Calculated properties

Experimentally, unstrained YNi2B2C (I4/mmm) has a band gap of 0 eV (a metal, no gap).
Q: What does DFT-LDA give for tetragonal yttrium nickel borocarbide (I4/mmm) (+2.4% isotropic strain within the (100) plane)?
A: The theoretical VBM–CBM gap is 0.00 eV.

Q: What does HSEsol give for orthorhombic CsSr2I5 (Cmcm)?
A: The theoretical VBM–CBM gap is 4.77 eV.

Task: estimate the DFT-LDA result for orthorhombic Cu8GaSiGe (Imm2).
Answer: theoretical VBM–CBM gap 0.00 eV

Q: What does DFT (PBEsol) give for orthorhombic InAl2N3 (Pmn2_1)?
A: The theoretical VBM–CBM gap is 1.29 eV.

Q: What does HSE06 hybrid DFT give for Cu2FeSiS4 (Pmn21) (spins 90° spiral)?
A: The theoretical VBM–CBM gap is 2.28 eV.

Task: estimate the PBEsol+SOC result for tetragonal Sc5Co4Ni (P4/mmm).
Answer: theoretical VBM–CBM gap 0.00 eV

Q: What does HSE06 hybrid DFT give for Ba4FeGa2S6F4 (Pnma)?
A: The theoretical VBM–CBM gap is 3.35 eV.

Task: estimate the rev-vdW-DF2 result for monoclinic LiNCO (Pm).
Answer: theoretical VBM–CBM gap 3.97 eV

Q: What does HSE06 hybrid DFT give for rhombohedral Ce3Cm5N8 (R-3m)?
A: The theoretical VBM–CBM gap is 0.00 eV.

Task: estimate the HSE06 hybrid DFT result for Cs2PbSn2S4 (C2/m).
Answer: theoretical VBM–CBM gap 1.29 eV

Q: What does GW (G0W0 from r2SCAN) give for monoclinic Sr2YBiO6 (P2_1/c)?
A: The theoretical VBM–CBM gap is 4.43 eV.

Task: estimate the HSE06 hybrid DFT result for orthorhombic BiGaO3 (Pmc2_1).
Answer: theoretical VBM–CBM gap 3.45 eV

Task: estimate the r2SCAN meta-GGA result for tetragonal MoMn3Pt12 (P4/mmm).
Answer: theoretical VBM–CBM gap 0.00 eV

Q: What does SCAN+rVV10 give for C15b MgCu4Sn?
A: The theoretical VBM–CBM gap is 0.00 eV.

Task: estimate the DFT (PBEsol) result for Au2Cu2SnSb (I4mm) (+2% biaxial strain in the (001) plane, other dimensions held).
Answer: theoretical VBM–CBM gap 0.00 eV

Task: estimate the HSE06 hybrid DFT result for orthorhombic SrLaCuSeS2 (Cmcm).
Answer: theoretical VBM–CBM gap 2.25 eV